Cl5CuPuRb in C2/c, No. 15
functional: r²SCAN+rVV10
NN Cu–Cl separation: 2.29 Å
NN Pu–Cl separation: 2.71 Å
NN Rb–Cl separation: 3.16 Å

Ca2ZrPd9 in P4/mmm
functional: r²SCAN
nearest-neighbour spacing d(Pd–Pd): 2.79 Å
NN Zr–Pd separation: 2.79 Å
NN Ca–Pd separation: 2.87 Å